FePa2GeO8 (Cmmm) by r2SCAN+U => effective electron mass in the c direction 4.3 m₀, conduction-band effective mass along a 5.0 m₀
melilite-type Ba2MnGe2O7 by r2SCAN+U => in-plane (ab) electron effective mass 0.42 m₀, effective electron mass in the c direction 0.46 m₀
GdZn3N3 (P6_3/mmc, #194) by r²SCAN => in-plane (ab) electron effective mass 0.16 m₀, effective electron mass in the c direction 0.20 m₀
BaCuCrSe3 (P2_1/m, #11) by r²SCAN => me*[010] 1.2 m₀, effective electron mass in the c direction 6.1 m₀, effective mass of electrons normal to the (100) plane 22 m₀